DFT results

Q: What does strained cells' levels (r2SCAN, without spin-orbit coupling) give for AgGaAl$_{2}$Sb$_{2}$Te$_{2}$ [P$\bar{4}$m2] (temperature: 900, bands: hse06, carriers: electrons, doping: 19)?
A: The conduction-band deformation potential is 4.3 eV.

Task: estimate the r2SCAN+U result for SrCr$_{3}$Ti$_{4}$O$_{12}$ [Im$\bar{3}$].
Answer: asymmetry parameter η of the Ti EFG tensor 0.00, magnitude of the Ti quadrupole coupling constant 3.20 MHz, frequency of the uppermost Ti NQR line 0.685 MHz, V$_{zz}$ at the O nucleus -2.25 ×10²¹ V/m², asymmetry parameter η of the O EFG tensor 0.48 and magnitude of the O quadrupole coupling constant 1.39 MHz